Calculations on Y6P3TeSe2 (space group C2/m, No. 12) (using the Sc6P3TeSe2 cell parameters) with r²SCAN yield a mean nearest-neighbour distance of 2.668 Å and an average nearest-neighbor distance at the 6-coordinate Y site of 2.736 Å.

With HSE, we obtain for a (100)-oriented surface of Cu2GeSSe2 (space group Cmc21, No. 36) (11.5 Å thick film) a mean nearest-neighbour distance of 2.294 Å, a film thickness (nucleus to nucleus) of 9.831 Å and a min. internuclear distance of 2.255 Å.

With GGA-PBEsol, we obtain for GdGaO3 (space group Pm-3m, No. 221) (using the LaGaO3 cell parameters) a mean nearest-neighbour distance of 2.093 Å and an average nearest-neighbor distance at the 12-coordinate Gd site of 2.734 Å.

Calculations on W5As4 (space group I4/m, No. 87) (using the W5P4 cell parameters) with r²SCAN yield a mean nearest-neighbour distance of 2.466 Å and an average nearest-neighbor distance at the 6-coordinate As site of 2.577 Å.

With r²SCAN, we obtain for RbB2NbO6 (space group R-3) (on the lattice of KB2NbO6) a mean nearest-neighbour distance of 1.575 Å and an average nearest-neighbor distance at the 6-coordinate Rb site of 2.897 Å.

Calculations on the (100) surface of CoNiSi2 (space group P21) (13.2 Å film) with r²SCAN yield a mean nearest-neighbour distance of 2.263 Å, a film thickness (nucleus to nucleus) of 12.40 Å and a min. internuclear distance of 2.196 Å.

Calculations on TlCu3Se2 (space group C2/m, No. 12) (ε_biax = +3% in the (001) plane, all other strains zero) with HSE yield a mean nearest-neighbour distance of 2.581 Å, a minimum first-shell coordination distance d_min of Se of 2.409 Å and a maximum first-shell bond length around selenium of 2.847 Å.

Calculations on a (10-11)-oriented surface of Cu3Ge (space group P63/mmc, No. 194) (12.2 Å thick film) with r²SCAN yield a mean nearest-neighbour distance of 2.489 Å, a film thickness (nucleus to nucleus) of 11.26 Å and a min. internuclear distance of 2.431 Å.